First-principles data

Task: estimate the DFT-LDA result for HfV (P6̄m2, no. 187) (remark: another spin order may be lower).
Answer: magnetic moment per formula unit 0.95 μB

Task: estimate the r²SCAN result for Ca6Ta7N14 (P-1).
Answer: magnetic moment per formula unit 0.00 μB

Q: What does r²SCAN+U give for La₃NiO₆ (C2/m, no. 12)?
A: The magnetic moment per formula unit is 0.00 μB.

Q: What does r²SCAN give for Mn₆AuGaC₂ (P4/mmm, no. 123) (remark: another spin order may be lower)?
A: The magnetic moment per formula unit is 18.45 μB.

Task: estimate the WC result for CoAg (Cmmm, no. 65) (remark: another spin order may be lower).
Answer: magnetic moment per formula unit 1.77 μB

Q: What does r²SCAN give for NdAg₈Zn₄ (I4/mmm, no. 139) (remark: 4f moments left out)?
A: The magnetic moment per formula unit is 0.00 μB.

Task: estimate the vdW-DF-cx result for TiTa3S8 (P-3m1).
Answer: magnetic moment per formula unit 0.00 μB

Task: estimate the HSE06+D3 result for CuF2 (Fmm2).
Answer: magnetic moment per formula unit 0.00 μB

Task: estimate the GGA-PBE result for ZrIr₃B (Pm3̄m, no. 221).
Answer: magnetic moment per formula unit 0.00 μB

Q: What does r²SCAN+D4 give for Pt₂AlBr₇ (P1̄, no. 2)?
A: The magnetic moment per formula unit is 0.00 μB.

Task: estimate the vdW-DF-cx result for TeSe₄I (C2/m, no. 12).
Answer: magnetic moment per formula unit 0.00 μB

Task: estimate the GGA-PBEsol result for Fe₅CoPtNi₅ (Cm, no. 8) (remark: another spin order may be lower).
Answer: magnetic moment per formula unit 18.24 μB

Task: estimate the r²SCAN result for Ca₂Ir₂Zn (Immm, no. 71) (remark: the magnetic order is undecided).
Answer: magnetic moment per formula unit 0.00 μB

Q: What does r²SCAN give for RbC₂O₂ (I4/mmm, no. 139)?
A: The magnetic moment per formula unit is 0.00 μB.

Task: estimate the r²SCAN result for CrMn₅Ru₂ (C2, no. 5).
Answer: magnetic moment per formula unit 0.00 μB

Task: estimate the r²SCAN+U result for FrFeF₆ (R3̄, no. 148) (remark: the magnetic order is undecided).
Answer: magnetic moment per formula unit 0.00 μB